Simulation summary

According to r²SCAN, argyrodite-type TiAg$_8$S$_6$ has an EFG V$_{zz}$ (Ti) of 1.95 ×10²¹ V/m², a Ti-site field-gradient asymmetry parameter of 0.45, a modulus of the titanium nuclear quadrupole coupling e²Qq/h of 11.7 MHz and a frequency of the uppermost Ti NQR line of 2.45 MHz.
At the r²SCAN level, GaIn$_2$Ag$_2$ in #12 shows an EFG V$_{zz}$ (Ga) of -8.01 ×10²¹ V/m², a Ga-site field-gradient asymmetry parameter of 0.79, a modulus of the gallium nuclear quadrupole coupling e²Qq/h of 33.1 MHz and a frequency of the uppermost Ga NQR line of 18.2 MHz.